Zn2Ta2O7 (C2/c) / r²SCAN (remark: elastically unstable) / elastic stiffness constant C46 -9.8 GPa
Ni2Se (Cmcm) / r²SCAN+rVV10 / elastic stiffness constant C44 20.1 GPa / elastic stiffness constant C55 65.6 GPa / elastic stiffness constant C66 22.1 GPa
Pd₃Pt₃Sn₂ (Pmmm) / r²SCAN / elastic stiffness constant C11 263 GPa / elastic stiffness constant C12 153 GPa / elastic stiffness constant C13 167 GPa / elastic stiffness constant C22 264 GPa / elastic stiffness constant C23 152 GPa / elastic stiffness constant C33 263 GPa
Cs₂ReCl₆ (Fm3̄m) / r²SCAN+rVV10 / elastic stiffness constant C11 24.6 GPa / elastic stiffness constant C12 11.6 GPa / elastic stiffness constant C44 11.0 GPa
GeSiON₂ (Cm) / r²SCAN / elastic stiffness constant C11 218 GPa / elastic stiffness constant C12 75.0 GPa / elastic stiffness constant C13 28.0 GPa / elastic stiffness constant C22 258 GPa / elastic stiffness constant C23 46.7 GPa / elastic stiffness constant C33 297 GPa
Ta₂RhS₆ (C2/m) / r²SCAN+rVV10 / elastic stiffness constant C44 37.9 GPa / elastic stiffness constant C55 18.1 GPa / elastic stiffness constant C66 12.2 GPa / elastic stiffness constant C15 4.6 GPa / elastic stiffness constant C25 4.1 GPa / elastic stiffness constant C35 21.3 GPa
Bi₂V₃(PO₄)₆ (P1) / r²SCAN+U / elastic stiffness constant C11 102 GPa / elastic stiffness constant C12 36.4 GPa / elastic stiffness constant C13 61.2 GPa / elastic stiffness constant C22 105 GPa / elastic stiffness constant C23 56.3 GPa / elastic stiffness constant C33 109 GPa
AgHg2BS4 (Pmn21) / r²SCAN / elastic stiffness constant C11 90.9 GPa / elastic stiffness constant C12 52.5 GPa / elastic stiffness constant C13 48.1 GPa / elastic stiffness constant C22 97.1 GPa / elastic stiffness constant C23 51.0 GPa / elastic stiffness constant C33 117 GPa
La₁₂InSi₆ (Im3̄) / r²SCAN / elastic stiffness constant C11 75.5 GPa / elastic stiffness constant C12 23.8 GPa / elastic stiffness constant C44 11.1 GPa
Hf₂MoGa (P4/mmm) / r²SCAN / elastic stiffness constant C11 233 GPa / elastic stiffness constant C12 110 GPa / elastic stiffness constant C13 98.3 GPa / elastic stiffness constant C33 202 GPa / elastic stiffness constant C44 65.5 GPa / elastic stiffness constant C66 67.7 GPa
K₂TiSi₃O₉ (R3) / r²SCAN / elastic stiffness constant C15 -4.3 GPa
V2W2Mo5 (P-1) / r²SCAN / elastic stiffness constant C44 118 GPa / elastic stiffness constant C55 136 GPa / elastic stiffness constant C66 137 GPa / elastic stiffness constant C14 -1.0 GPa / elastic stiffness constant C15 0.2 GPa / elastic stiffness constant C16 -0.1 GPa
Sc₂CoNiGa (Imm2) / r²SCAN / elastic stiffness constant C11 197 GPa / elastic stiffness constant C12 86.6 GPa / elastic stiffness constant C13 91.9 GPa / elastic stiffness constant C22 160 GPa / elastic stiffness constant C23 59.1 GPa / elastic stiffness constant C33 223 GPa
ZnFe(O2)F5 (Imma) / r²SCAN+U / elastic stiffness constant C11 142 GPa / elastic stiffness constant C12 55.1 GPa / elastic stiffness constant C13 15.0 GPa / elastic stiffness constant C22 132 GPa / elastic stiffness constant C23 24.7 GPa / elastic stiffness constant C33 19.0 GPa
La2ScAl3 (R-3m) / r²SCAN / elastic stiffness constant C11 110 GPa / elastic stiffness constant C12 18.8 GPa / elastic stiffness constant C13 40.3 GPa / elastic stiffness constant C33 138 GPa / elastic stiffness constant C44 49.8 GPa / elastic stiffness constant C14 4.0 GPa
KHCO₂ (Cmcm) / r²SCAN / elastic stiffness constant C11 49.6 GPa / elastic stiffness constant C12 22.2 GPa / elastic stiffness constant C13 15.5 GPa / elastic stiffness constant C22 38.7 GPa / elastic stiffness constant C23 8.3 GPa / elastic stiffness constant C33 36.5 GPa
Ta₂ZnGa₂Al₃ (P4̄m2) / r²SCAN / elastic stiffness constant C11 252 GPa / elastic stiffness constant C12 117 GPa / elastic stiffness constant C13 65.4 GPa / elastic stiffness constant C33 273 GPa / elastic stiffness constant C44 109 GPa / elastic stiffness constant C66 146 GPa
Sc₆PtAs₂S₃ (C2/m) / r²SCAN / elastic stiffness constant C11 191 GPa / elastic stiffness constant C12 41.9 GPa / elastic stiffness constant C13 48.8 GPa / elastic stiffness constant C22 168 GPa / elastic stiffness constant C23 77.4 GPa / elastic stiffness constant C33 164 GPa
NiCuZn (C2/c) / r²SCAN / elastic stiffness constant C46 -30.4 GPa
SrPdPt (Imma) / r²SCAN / elastic stiffness constant C11 191 GPa / elastic stiffness constant C12 70.3 GPa / elastic stiffness constant C13 87.1 GPa / elastic stiffness constant C22 161 GPa / elastic stiffness constant C23 86.9 GPa / elastic stiffness constant C33 155 GPa
LaYO2(O2) (Cm) / r²SCAN / elastic stiffness constant C46 13.0 GPa
Y₄Mg₃Ga (P4/mmm) / r²SCAN / elastic stiffness constant C11 71.5 GPa / elastic stiffness constant C12 36.2 GPa / elastic stiffness constant C13 40.8 GPa / elastic stiffness constant C33 63.7 GPa / elastic stiffness constant C44 51.7 GPa / elastic stiffness constant C66 44.2 GPa
Li2CoSnS4 (Pc) / r²SCAN and PBEsol+U / elastic stiffness constant C11 79.2 GPa / elastic stiffness constant C12 24.8 GPa / elastic stiffness constant C13 25.4 GPa / elastic stiffness constant C22 71.7 GPa / elastic stiffness constant C23 33.6 GPa / elastic stiffness constant C33 61.0 GPa
Li₂BaP₂O₇ (C2/c) / r²SCAN / elastic stiffness constant C44 46.6 GPa / elastic stiffness constant C55 38.9 GPa / elastic stiffness constant C66 37.4 GPa / elastic stiffness constant C15 -1.9 GPa / elastic stiffness constant C25 1.6 GPa / elastic stiffness constant C35 1.2 GPa